Calculated properties

| formula | space group | method | remark | result |
|---|---|---|---|---|
| Li₃Mn₂USe₆ | C2/m | DFT-r2SCAN | - | energy above hull (E_hull) 0.0 meV per atom; cohesive energy E_c 3.94 eV atom⁻¹; volumetric mass density 5.57 g cm⁻³; SOC-corrected formation energy -1.291 eV atom⁻¹ |
| RbCoScS3 | P21/m | DFT-r2SCAN | - | energy above hull (E_hull) 5 meV per atom; cohesive energy E_c 4.55 eV atom⁻¹; volumetric mass density 3.25 g cm⁻³ |
| K₃Sb₇O₉S₃ | P6₃ | DFT-r2SCAN | - | energy above hull (E_hull) 3 meV per atom; cohesive energy E_c 3.83 eV atom⁻¹; volumetric mass density 3.94 g cm⁻³; SOC-corrected formation energy -1.330 eV atom⁻¹ |
| Ni₅GeO₄(BO₃)₂ | Pmc2₁ | r²SCAN+U | - | energy above hull (E_hull) 48 meV per atom; volumetric mass density 5.44 g cm⁻³ |
| LiAgFeBr5 | C2/c | r²SCAN+U+rVV10 | - | energy above hull (E_hull) 76 meV per atom; volumetric mass density 4.23 g cm⁻³ |
| SrMg₂S₃ | P-3m1 | DFT-r2SCAN | - | energy above hull (E_hull) 76 meV per atom; cohesive energy E_c 4.21 eV atom⁻¹; volumetric mass density 3.11 g cm⁻³ |
| Ca₃P₆O₆N₈ | P-3 | DFT-r2SCAN | - | energy above hull (E_hull) 4 meV per atom; cohesive energy E_c 5.28 eV atom⁻¹; volumetric mass density 3.24 g cm⁻³ |
| CePmS3 | Pnma | DFT-r2SCAN | 4f levels left out | energy above hull (E_hull) 0.0 meV per atom; volumetric mass density 5.30 g cm⁻³; net moment μ_net not counting the promethium 4f electrons 0.00 μB per formula unit |
| C12H15BN2 | P21/m | r²SCAN+rVV10 | - | energy above hull (E_hull) 222 meV per atom; cohesive energy E_c 4.83 eV atom⁻¹; volumetric mass density 1.24 g cm⁻³ |
| Mg₄B₆O₁₂Se | I-43m | DFT-r2SCAN | - | energy above hull (E_hull) 0.0 meV per atom; cohesive energy E_c 6.16 eV atom⁻¹; volumetric mass density 3.12 g cm⁻³ |
| AgCu2TaS4 | P-42m | DFT-r2SCAN | - | energy above hull (E_hull) 0.0 meV per atom; cohesive energy E_c 4.49 eV atom⁻¹; volumetric mass density 4.93 g cm⁻³; SOC-corrected formation energy -0.681 eV atom⁻¹ |
| CaAcAgTe3 | P21/m | r²SCAN+rVV10 | - | energy above hull (E_hull) 21 meV per atom; cohesive energy E_c 4.25 eV atom⁻¹; volumetric mass density 6.45 g cm⁻³; SOC-corrected formation energy -1.455 eV atom⁻¹ |
| Na₃Y₂InO₆ | C2/m | DFT-r2SCAN | - | energy above hull (E_hull) 30 meV per atom; cohesive energy E_c 5.21 eV atom⁻¹; volumetric mass density 4.75 g cm⁻³ |
| RbAlCrF₆ | Imma | r²SCAN+U | - | energy above hull (E_hull) 10 meV per atom; volumetric mass density 3.60 g cm⁻³ |
| Li₃NpS₄ | P2/c | DFT-r2SCAN | - | energy above hull (E_hull) 42 meV per atom; cohesive energy E_c 4.14 eV atom⁻¹; volumetric mass density 4.24 g cm⁻³; SOC-corrected formation energy -1.542 eV atom⁻¹ |
| Sb3SI4Cl3 | P3m1 | r²SCAN+rVV10 | - | energy above hull (E_hull) 68 meV per atom; cohesive energy E_c 2.50 eV atom⁻¹; volumetric mass density 4.30 g cm⁻³; SOC-corrected formation energy -0.555 eV atom⁻¹ |